DFT results

When niobium zinc silicide (NbZn2Si) [P4/mmm] is calculated with optB88-vdW, the density of states within about 0.2 eV of the Fermi level is 0.514 states/eV per atom and the mean Fermi velocity is 5.414 10⁵ m/s. When iridium nickel indium carbide (Ir2Ni4In2C) [P4/mmm] is calculated with DFT-r2SCAN, the density of states within about 0.2 eV of the Fermi level is 0.380 states/eV per atom. We ran DFT-r2SCAN on La2Pd2PBiO2 [P4mm] (under 5 GPa pressure) and found that its density of states within about 0.2 eV of the Fermi level is 0.424 states/eV per atom. When SrCaAu2Pb2 intermetallic [P-3m1] is calculated with OFR2, the density of states within about 0.2 eV of the Fermi level is 0.293 states/eV per atom. We ran WC on Cs2LaRuO6 [Fm-3m] and found that its density of states within about 0.2 eV of the Fermi level is 0.541 states/eV per atom. We ran r2SCAN+D3(BJ) on PdCu2Li2 intermetallic [R-3m] (lattice parameters set to PdCu2Zn2 values) and found that its density of states within about 0.2 eV of the Fermi level is 0.247 states/eV per atom. When CrB-type YGe [Cmcm] (under biaxial strain of +1.6% in the (001) plane, other dimensions fixed) is calculated with WC, the density of states within about 0.2 eV of the Fermi level is 0.515 states/eV per atom and the mean Fermi velocity is 4.481 10⁵ m/s. We ran r2SCAN+rVV10 on molybdenum iron indium nitride (MoFe2InN) [P4/mmm] and found that its density of states within about 0.2 eV of the Fermi level is 0.517 states/eV per atom, its spin polarisation near the Fermi level is -84.40 % and its largest spin moment on one atom is 2.384 μB.